| Crystal | Symmetry | Functional | Net moment [μB per atom] |
|---|---|---|---|
| MgCoZn | Imma | DFT-r2SCAN | 0.00 |